r²SCAN run on La3Ni8Au in R3m finished: states at the Fermi level = 0.54 per eV per atom
r²SCAN run on intermetallic Zr2Fe3Ru in P6_3/mmc finished: net moment = 1.03 μB/atom
HSE run on RbBrF2 in P63/mmc, +0.75% shear strain between [0001] and [1-100] finished: calculated smallest direct gap = 4.627 eV
HSE run on Fe5O(PO4)3 in P2_1/m finished: calculated least direct gap = 1.67 eV
r²SCAN run on yttrium silver oxide YAgO2 in P6_3/mmc finished: vibrational free energy (50 K) = 51 meV/atom, vibrational free energy (100 K) = 48 meV/atom, vibrational free energy (200 K) = 32 meV/atom, vibrational free energy (298 K) = 8 meV/atom, vibrational free energy (600 K) = -103 meV/atom, vibrational free energy (1000 K) = -308 meV/atom
HSE run on BaLaAgSe2S in Cmcm, (130) surface, ending in Ag over BaS, from the bulk band edges finished: surface electron affinity = 2.56 eV
HSE12s run on barium tantalum oxide Ba2TaO4 in I4/mmm, uniaxial ε_[001] = +1.6%, ε⊥ = 0 finished: calculated band gap = 0.00 eV
r2SCAN+rVV10 run on C14H9CuN6S in P-1 finished: electron density of states mass = 3.3 m_e, effective density of conduction states at 300 K = 1.5e+20 per cm³, distance to the next conduction band = 0.04 eV, hole mass = 4.5 m_e, hole density of states mass = 4.8 m_e, effective density of valence states at 300 K = 2.7e+20 per cm³